Computed values

Task: estimate the DFT-PBEsol result for Al<sub>5</sub>Ga<sub>3</sub>N<sub>7</sub>P [#156].
Answer: unit cell volume (16 atoms) 188.0 Å³ and volume per atom 11.75 Å³

Q: What does r2SCAN+rVV10 give for cesium silver technetium chloride (Cs<sub>2</sub>AgTcCl<sub>6</sub>) [#225]?
A: The volume of the conventional unit cell (Z = 4) is 1064 Å³.

Task: estimate the DFT-r2SCAN result for PuGa<sub>3</sub> intermetallic [#221].
Answer: cell volume V 76.06 Å³ and number of atoms in the cell 4

Task: estimate the vdW-DF-cx result for Ti3Se [Cmcm].
Answer: volume of the unit cell 259.4 Å³, number of formula units Z 4 and volume per atom 16.21 Å³

Task: estimate the DFT-r2SCAN result for TaNb2V3N6 [Amm2].
Answer: volume of the unit cell (24 atoms) 231.5 Å³

Task: estimate the DFT-r2SCAN result for V<sub>2</sub>Pd<sub>5</sub>Pt<sub>4</sub> intermetallic [#10].
Answer: unit cell volume (Z = 1) 165.4 Å³

Q: What does r2SCAN+U give for Gd2W4O15 [P21/c]?
A: The unit cell volume is 686.3 Å³ and the number of formula units Z is 2.

Task: estimate the DFT-PBEsol result for Ag<sub>3</sub>AuIn<sub>8</sub> intermetallic [#72].
Answer: volume of the unit cell 1045 Å³ and number of atoms in the cell 48

Q: What does MACE-MPA-0 (machine-learned potential) give for CaIr<sub>2</sub>Sn<sub>7</sub> intermetallic [#139]?
A: The unit-cell volume (Z = 2) is 480.1 Å³.

Task: estimate the DFT-PBEsol result for hafnium zirconium nitride (HfZrN) [#65].
Answer: cell volume 184.8 Å³ and number of atoms in the cell 12

Task: estimate the r2SCAN+rVV10 result for copper telluride (Cu<sub>3</sub>Te<sub>4</sub>) [#12].
Answer: unit cell volume (14 atoms) 332.1 Å³ and volume per atom 23.72 Å³

Task: estimate the DFT-r2SCAN result for Ta<sub>2</sub>Ti<sub>4</sub>SnPb intermetallic [#5].
Answer: unit cell volume (32 atoms) 588.0 Å³

Q: What does DFT-PBEsol give for ZrTi3Si2Ge2 [Pmm2]?
A: The conventional cell volume is 126.6 Å³ and the number of formula units Z is 1.

Q: What does BEEF-vdW give for Ga<sub>5</sub>As<sub>4</sub>Sb [#160]?
A: The cell volume V (hexagonal axes) is 762.4 Å³, the number of formula units Z is 3 and the volume per atom is 25.41 Å³.

Task: estimate the LAK result for thorium nitride (Th<sub>3</sub>N<sub>4</sub>) [#166].
Answer: cell volume (hexagonal axes) 367.7 Å³, number of formula units Z 3 and volume per atom 17.51 Å³

Task: estimate the DFT-r2SCAN result for silver indium tin sulfide (AgIn<sub>3</sub>Sn<sub>2</sub>S<sub>8</sub>) [#160].
Answer: unit cell volume (hexagonal axes, 42 atoms) 1002 Å³ and volume per atom 23.85 Å³

Q: What does DFT-PBE give for InBP2 [P3m1]?
A: The volume of the unit cell (Z = 1) is 73.52 Å³ and the volume per atom is 18.38 Å³.

Task: estimate the DFT (LDA) result for ScB<sub>2</sub>C<sub>2</sub> [#127].
Answer: cell volume V (10 atoms) 86.20 Å³ and volume per atom 8.620 Å³

Task: estimate the r2SCAN+rVV10 result for NbNi3 [Fmmm].
Answer: volume of the unit cell (16 atoms) 191.1 Å³

Q: What does DFT-PBEsol give for Bi<sub>3</sub>NaO<sub>4</sub>Br<sub>2</sub> [#38]?
A: The unit cell volume (20 atoms) is 384.0 Å³.

Task: estimate the WC result for Mg<sub>2</sub>STe [#156].
Answer: unit cell volume 110.0 Å³, number of formula units Z 1 and volume per atom 27.49 Å³

Q: What does DFT-PBEsol give for CO<sub>2</sub> [#56]?
A: The cell volume V is 192.5 Å³ and the number of atoms in the cell is 24.

Task: estimate the DFT-r2SCAN result for Al<sub>2</sub>Co<sub>2</sub>Ir<sub>2</sub>FeHf [#115].
Answer: unit cell volume 110.2 Å³ and number of formula units Z 1

Q: What does r2SCAN+U give for BaNi<sub>3</sub>V<sub>2</sub>O<sub>10</sub>H<sub>2</sub> [#166]?
A: The cell volume V (hexagonal axes, Z = 3) is 625.9 Å³.